crystal & symmetry & system & method & remark & result \\
\hline
SiGeS4 & P-3m1 & 1 + 1 superlattice & r²SCAN+D3(BJ) & - & atomic volume 18.9 Å3/atom \\
Br2 I1 Sc1 & C2/m & -2.4% biaxial strain in the (001) plane & rev-vdW-DF2 & - & hole effective mass (harmonic mean over directions) 0.698 m_e; total energy per atom referenced to zero strain 6.148 meV per atom; average in-plane stress (tensile positive) -1.229 GPa \\
Au7 I1 P10 & P-62m & - & r2SCAN meta-GGA & - & first-order pressure coefficient of the electronic gap -34.9 meV/GPa; theoretical bandgap volume deformation potential α_V 2.98 eV; theoretical V(∂E_g^dir/∂V) 2.67 eV; bulk modulus 85.3 GPa \\
Ga1 Hf1 Ru2 & P4/mmm & - & r2SCAN meta-GGA & - & Ga 4p orbital occupancy per atom 2.1; band center ε_4p − E_F of occupied Ga states -3.46 eV \\
Ir1 Pd1 Sn1 Zr1 & F-43m & - & r2SCAN meta-GGA & - & atomic volume 17.6 Å3/atom \\
R-3m NaErS2(10-14) on F-43m VFeSb(110) & - & - & r²SCAN+rVV10 with HSE06 band edges & 4f levels left out & valence band offset E_v(NaErS2) − E_v(VFeSb) -1.77 eV; conduction band offset E_c(NaErS2) − E_c(VFeSb) -0.08 eV \\
Mg3 Pb5 S7 Se1 & Cm & Te_S (site 7 of 7), 1 in 21 & PBEsol+D3 & doubtful: it includes the strain energy of another functional's geometry & substitution energy E_sub 1.23 eV \\
Hf6AuSn2 & P-62m & 119Sn Mössbauer spectrum & r2SCAN meta-GGA & - & chemical isomer shift of tin relative to SnO2 or CaSnO3 1.62 mm/s; QS(Sn) -0.79 mm/s; zz component of the Sn electric-field-gradient tensor in its principal axis system 9.51 ×10²¹ V/m²; η_Q(Sn) 0.00 \\